Computed values

- Y3MgRh4 [Im-3m]: a learned potential, Reuss's bound at 300 K, on a structure that the potential relaxed and DFT didn't MLFF Reuss bound on the bulk modulus at room temperature 114.2 GPa
- La$_3$NY [Pm$\bar{3}$m, no. 221]: MACE-MPA-0 (machine-learned potential) atomic volume 28.6 Å³/atom